First-principles data

According to PET-OMAD-S (machine-learned potential), cubic TiAu2Al in #225 has a lowest zone-centre optic mode frequency (negative when imaginary) of 78.46 cm⁻¹, a mean coefficient of linear thermal expansion at T = 300 K of 14.68 ×10⁻⁶ K⁻¹, an average Grüneisen parameter at 300 K of 2.577, a heat capacity at 300 K under constant pressure of 98.40 J/(mol K) and an absolute entropy at 298.15 K of 171.48 J/(mol K).
According to PBEsol, α-AgGaO2 in R-3m has a lowest zone-centre optic mode frequency (negative when imaginary) of 84.08 cm⁻¹, a mean coefficient of linear thermal expansion at T = 300 K of 8.624 ×10⁻⁶ K⁻¹, a linear thermal expansion coefficient perpendicular to the c axis at 300 K of 10.71 ×10⁻⁶ K⁻¹, a linear thermal expansion coefficient parallel to the c axis at 300 K of 4.446 ×10⁻⁶ K⁻¹, an average Grüneisen parameter at 300 K of 1.410 and a heat capacity at 300 K under constant pressure of 80.68 J/(mol K).
At the PET-OMAD-S (machine-learned potential) level, cubic Li3Ag in #221 shows a mean coefficient of linear thermal expansion at T = 300 K of 38.65 ×10⁻⁶ K⁻¹, an average Grüneisen parameter at 300 K of 1.280, a heat capacity at 300 K under constant pressure of 92.84 J/(mol K) and an absolute entropy at 298.15 K of 117.44 J/(mol K).
At the PET-OMAD-S (machine-learned potential) level, B1 lithium chloride (LiCl) (pressurized to 5 GPa) shows a mean coefficient of linear thermal expansion at T = 300 K of 21.86 ×10⁻⁶ K⁻¹, an average Grüneisen parameter at 300 K of 1.484, a heat capacity at 300 K under constant pressure of 45.68 J/(mol K) and an absolute entropy at 298.15 K of 50.36 J/(mol K). When LiCl (Fm-3m) at ambient pressure is measured, the heat capacity is 47.99 J/(mol K) (298 K). When LiCl (NaCl structure, Fm-3m) at ambient pressure is measured, the Grüneisen parameter is 1.69 (298 K, thermodynamic). When LiCl (NaCl type, Fm-3m) at ambient pressure is measured, the standard entropy is 59.29 J/(mol K) (298 K). When LiCl (cubic, Fm-3m) at ambient pressure is measured, the linear thermal expansion coefficient is 44.76 10⁻⁶/K (X-ray lattice constants).
According to PBEsol, quasi-harmonic to first order, at constant pressure, with the electrons' part, if any, La3HfSb5 in P63/mcm has a Cp at 300 K (PBEsol) of 225.0 J/(mol K).
According to PBEsol, cadmium thiogallate (CdGa2S4) (pressurized to 1.5 GPa) has a lowest zone-centre optic mode frequency (negative when imaginary) of 82.58 cm⁻¹, a mean coefficient of linear thermal expansion at T = 300 K of 7.193 ×10⁻⁶ K⁻¹, an average Grüneisen parameter at 300 K of 0.592, a heat capacity at 300 K under constant pressure of 157.01 J/(mol K) and an absolute entropy at 298.15 K of 210.42 J/(mol K). As measured, CdGa2S4 (I-4) at ambient pressure has a heat capacity of 162 J/(mol K) (300 K) and a standard entropy of 226.1 J/(mol K) (298 K, heat capacity integration).
At the a learned potential, harmonic, at constant volume, on a structure that the potential relaxed and DFT didn't level, monoclinic RbTi3O5N in #12 shows a MLIP harmonic CV(298 K) of 185 J/(mol K).
According to r²SCAN, harmonic, at constant volume, tetragonal Ba2PtIrN2 in #123 has a molar heat capacity at constant volume at 298 K (harmonic, r²SCAN) of 126.6 J/(mol K).
At the PBEsol, quasi-harmonic to first order, at constant pressure, with the electrons' part, if any level, rhombohedral Li2BiSe2Br in #160 shows a Cp at 300 K (PBEsol) of 142.8 J/(mol K).
According to PBEsol, rock salt rubidium iodide (RbI) has a mean coefficient of linear thermal expansion at T = 300 K of 41.21 ×10⁻⁶ K⁻¹, an average Grüneisen parameter at 300 K of 1.614, a heat capacity at 300 K under constant pressure of 52.50 J/(mol K) and an absolute entropy at 298.15 K of 118.20 J/(mol K). As measured, RbI (Fm-3m) has a linear thermal expansion coefficient of 43 10⁻⁶/K (NaCl type), a Grüneisen parameter of 1.5 (expansion), a heat capacity of 53.18 J/(mol K) (298 K) and a standard entropy of 28.21 cal/(mol K) (298 K).
At the PET-OMAD-S (machine-learned potential) level, rhombohedral BaHgO2 in #166 shows a lowest zone-centre optic mode frequency (negative when imaginary) of 76.40 cm⁻¹, a mean coefficient of linear thermal expansion at T = 300 K of 8.936 ×10⁻⁶ K⁻¹, a linear thermal expansion coefficient perpendicular to the c axis at 300 K of 12.89 ×10⁻⁶ K⁻¹, a linear thermal expansion coefficient parallel to the c axis at 300 K of 1.032 ×10⁻⁶ K⁻¹, an average Grüneisen parameter at 300 K of 0.780 and a heat capacity at 300 K under constant pressure of 88.00 J/(mol K).
According to PBEsol, harmonic, cubic Ca3GeN in #221 has a PBEsol first phonon gap edge ratio (upper/lower, 1 if gapless) of 1, a ZPE (PBEsol) of 36.4 meV atom⁻¹, a harmonic lattice entropy at 298 K from PBEsol phonons of 158.0 J/(mol K) and an isochoric heat capacity at T = 298 K from harmonic lattice dynamics (DFT-PBEsol) of 114.0 J/(mol K).